Within DFT-r2SCAN, (H3O)Zr2(PO4)3 (space group C2) is found to have a mean Bader charge on zirconium atoms of 2.83 e, a mean Bader charge on hydrogen atoms of 0.68 e, a mean Bader charge on phosphorus atoms of 3.91 e and a mean Bader charge on oxygen atoms of -1.49 e.
Within DFT-r2SCAN, FeIrAl2 (space group P4/mmm) is found to have a mean Bader charge on iron atoms of -1.23 e, a mean Bader charge on iridium atoms of -2.58 e and a mean Bader charge on aluminum atoms of 1.90 e.
Within DFT-r2SCAN, Au2ScGe (space group No. 63) is found to have a mean Bader charge on scandium atoms of 1.69 e, a mean Bader charge on gold atoms of -0.83 e and a mean Bader charge on germanium atoms of -0.03 e.
MnNiPdAl (space group F-43m) was studied in DFT-r2SCAN, where its mean Bader charge on manganese atoms equals 0.74 e, its mean Bader charge on nickel atoms equals -0.82 e, its mean Bader charge on palladium atoms equals -1.61 e and its mean Bader charge on aluminum atoms equals 1.69 e.
Pd2Pt4Bi (space group C2/m) was studied in DFT-r2SCAN, where its mean Bader charge on palladium atoms equals -0.07 e, its mean Bader charge on platinum atoms equals -0.18 e and its mean Bader charge on bismuth atoms equals 0.85 e.
CoHf2Ge2 (space group No. 12) was studied in DFT-r2SCAN, where its mean Bader charge on hafnium atoms equals 1.50 e, its mean Bader charge on cobalt atoms equals -0.85 e and its mean Bader charge on germanium atoms equals -1.08 e.
BiY3Sb2 (space group No. 71) was studied in r2SCAN+rVV10, where its mean Bader charge on yttrium atoms equals 1.73 e, its mean Bader charge on bismuth atoms equals -1.66 e and its mean Bader charge on antimony atoms equals -1.76 e.
Within DFT-r2SCAN, BaAlGe (space group P-6m2) is found to have a mean Bader charge on barium atoms of 1.16 e, a mean Bader charge on aluminum atoms of 1.02 e and a mean Bader charge on germanium atoms of -2.19 e.
Ta5B6 (space group No. 65) was studied in DFT-r2SCAN, where its mean Bader charge on tantalum atoms equals 1.23 e and its mean Bader charge on boron atoms equals -1.03 e.
Within r2SCAN+U, α-NaFeO2 (space group R-3m) is found to have a mean Bader charge on sodium atoms of 0.86 e, a mean Bader charge on iron atoms of 1.88 e and a mean Bader charge on oxygen atoms of -1.37 e.
Within DFT-r2SCAN, SnSc2YN (space group No. 123) is found to have a mean Bader charge on yttrium atoms of 1.52 e, a mean Bader charge on scandium atoms of 1.44 e, a mean Bader charge on tin atoms of -2.31 e and a mean Bader charge on nitrogen atoms of -2.09 e.
Within DFT-r2SCAN, Pt4Ni3Ta (space group No. 139) is found to have a mean Bader charge on tantalum atoms of 1.80 e, a mean Bader charge on nickel atoms of 0.26 e and a mean Bader charge on platinum atoms of -0.64 e.
Within DFT-r2SCAN, La4PdAu (space group P4/mcc) is found to have a mean Bader charge on lanthanum atoms of 0.78 e, a mean Bader charge on palladium atoms of -1.53 e and a mean Bader charge on gold atoms of -1.57 e.
Within DFT-r2SCAN, Y3Mg3AuAl2 (space group P-62m) is found to have a mean Bader charge on yttrium atoms of 1.50 e, a mean Bader charge on magnesium atoms of 1.36 e, a mean Bader charge on gold atoms of -3.34 e and a mean Bader charge on aluminum atoms of -2.62 e.
Within r2SCAN+rVV10, ZnPt(NH3)4(C2O4)2·4H2O (space group No. 71) is found to have a mean Bader charge on nitrogen atoms of -1.11 e, a mean Bader charge on hydrogen atoms of 0.53 e, a mean Bader charge on zinc atoms of 1.44 e, a mean Bader charge on platinum atoms of 0.71 e, a mean Bader charge on carbon atoms of 1.74 e and a mean Bader charge on oxygen atoms of -1.28 e.
Within r2SCAN+rVV10, Pt5Bi8I3 (space group C2/m) is found to have a mean Bader charge on platinum atoms of -0.79 e, a mean Bader charge on bismuth atoms of 0.70 e and a mean Bader charge on iodine atoms of -0.54 e.
Within r2SCAN+U, NaCePuCl6 (space group P42nm) is found to have a mean Bader charge on sodium atoms of 0.89 e, a mean Bader charge on cerium atoms of 2.03 e, a mean Bader charge on plutonium atoms of 1.73 e and a mean Bader charge on chlorine atoms of -0.77 e.
PdNiTi2 (space group No. 25) was studied in DFT-r2SCAN, where its mean Bader charge on titanium atoms equals 1.29 e, its mean Bader charge on nickel atoms equals -1.13 e and its mean Bader charge on palladium atoms equals -1.45 e.
Within DFT-r2SCAN, Sr2CrO5 (space group C2/m) is found to have a mean Bader charge on strontium atoms of 1.61 e, a mean Bader charge on chromium atoms of 2.18 e and a mean Bader charge on oxygen atoms of -1.08 e.
BaYAgTe3 (space group Cmcm) was studied in r2SCAN+rVV10, where its mean Bader charge on silver atoms equals -0.01 e, its mean Bader charge on barium atoms equals 1.42 e, its mean Bader charge on yttrium atoms equals 1.87 e and its mean Bader charge on tellurium atoms equals -1.10 e.
Sc2NiGa (space group Fm-3m) was studied in DFT-r2SCAN, where its mean Bader charge on scandium atoms equals 1.47 e, its mean Bader charge on nickel atoms equals -1.43 e and its mean Bader charge on gallium atoms equals -1.52 e.
Within DFT-r2SCAN, In3ZnPt4Sr2 (space group No. 115) is found to have a mean Bader charge on strontium atoms of 1.47 e, a mean Bader charge on platinum atoms of -1.22 e, a mean Bader charge on zinc atoms of 0.33 e and a mean Bader charge on indium atoms of 0.54 e.
Ir3Ho5 (space group No. 130) was studied in DFT-r2SCAN, where its mean Bader charge on holmium atoms equals 1.42 e and its mean Bader charge on iridium atoms equals -2.36 e.
Zn2Ag3La2 (space group No. 63) was studied in DFT-r2SCAN, where its mean Bader charge on lanthanum atoms equals 1.46 e, its mean Bader charge on silver atoms equals -0.85 e and its mean Bader charge on zinc atoms equals -0.18 e.
Within DFT-r2SCAN, Zr4Sr4O11 (space group No. 6) is found to have a mean Bader charge on strontium atoms of 1.57 e, a mean Bader charge on zirconium atoms of 2.34 e and a mean Bader charge on oxygen atoms of -1.42 e.
TlCdInBr4 (space group P21/m) was studied in r2SCAN+rVV10, where its mean Bader charge on thallium atoms equals 0.69 e, its mean Bader charge on cadmium atoms equals 0.98 e, its mean Bader charge on indium atoms equals 0.77 e and its mean Bader charge on bromine atoms equals -0.61 e.
Within r2SCAN+rVV10, C24H38N4NiO4P2S4 (space group P-1) is found to have a mean Bader charge on nitrogen atoms of -1.07 e, a mean Bader charge on hydrogen atoms of 0.04 e, a mean Bader charge on nickel atoms of 1.02 e, a mean Bader charge on carbon atoms of 0.21 e, a mean Bader charge on phosphorus atoms of 2.88 e and a mean Bader charge on oxygen atoms of -1.36 e.
Within r2SCAN+U, RaMnAs2O8 (space group No. 12) is found to have a mean Bader charge on radium atoms of 1.74 e, a mean Bader charge on manganese atoms of 2.11 e, a mean Bader charge on arsenic atoms of 2.83 e and a mean Bader charge on oxygen atoms of -1.19 e.
Within DFT-r2SCAN, RuCuLiF6 (space group No. 7) is found to have a mean Bader charge on lithium atoms of 0.92 e, a mean Bader charge on copper atoms of 1.34 e, a mean Bader charge on ruthenium atoms of 1.89 e and a mean Bader charge on fluorine atoms of -0.69 e.
PbK3Rb3Br8 (space group No. 166) was studied in r2SCAN+rVV10, where its mean Bader charge on rubidium atoms equals 0.84 e, its mean Bader charge on potassium atoms equals 0.84 e, its mean Bader charge on lead atoms equals 1.18 e and its mean Bader charge on bromine atoms equals -0.78 e.
Within r2SCAN+rVV10, WMo2Se2S4 (space group P3m1) is found to have a mean Bader charge on tungsten atoms of 1.47 e, a mean Bader charge on molybdenum atoms of 1.18 e, a mean Bader charge on selenium atoms of -0.50 e and a mean Bader charge on sulfur atoms of -0.70 e.
Within DFT-r2SCAN, Mg9SrBa2 (space group No. 166) is found to have a mean Bader charge on barium atoms of 0.93 e, a mean Bader charge on strontium atoms of 1.30 e and a mean Bader charge on magnesium atoms of -0.35 e.